When Zn<sub>2</sub>SrSi<sub>2</sub> (Imm2) is calculated with PBEsol, the conventional cell volume is 187.3 Å³ and the number of formula units Z is 2.

We ran r²SCAN+SOC on Al<sub>2</sub>In<sub>2</sub>SbAs<sub>3</sub> (P-4m2) and found that its conventional cell volume is 215.8 Å³, its number of formula units Z is 1 and its volume per atom is 26.98 Å³.

We ran PBEsol on In3Sn2 (Fmmm) and found that its conventional cell volume is 519.3 Å³ and its number of atoms in the cell is 20.

When CaMgNi4 (F-43m) is calculated with r2SCAN, the conventional cell volume is 335.0 Å³ and the number of formula units Z is 4.

We ran MACE-MPA-0 (machine-learned potential) on Ti<sub>2</sub>S (P6<sub>3</sub>/mmc) and found that its conventional cell volume (6 atoms) is 96.83 Å³ and its volume per atom is 16.14 Å³.

We ran r²SCAN+SOC on AlLiAg<sub>2</sub>Sc<sub>4</sub> (R-3m) and found that its conventional cell volume (hexagonal axes, Z = 3) is 480.8 Å³.

When SrCaAuGa (R3m) is calculated with SevenNet-l3i5 (machine-learned potential), the conventional cell volume (hexagonal axes, Z = 3) is 413.6 Å³.

When AgPtO<sub>2</sub> (C2/m) is calculated with MACE-MPA-0 (machine-learned potential), the conventional cell volume is 219.6 Å³ and the number of formula units Z is 4.

When V3NbRu2 (P4/mmm) is calculated with PBEsol, the conventional cell volume (6 atoms) is 82.72 Å³.

We ran MACE-MPA-0 (machine-learned potential) on GaCo<sub>4</sub>Mn<sub>3</sub> (P4/mmm) and found that its conventional cell volume is 95.18 Å³, its number of atoms in the cell is 8 and its volume per atom is 11.90 Å³.

When Ba<sub>3</sub>O<sub>14</sub> (C2/m) is calculated with r²SCAN+rVV10, the conventional cell volume (Z = 2) is 567.1 Å³.

We ran r2SCAN on RbKZn2As2 (P-3m1) and found that its conventional cell volume is 163.4 Å³, its number of atoms in the cell is 6 and its volume per atom is 27.24 Å³.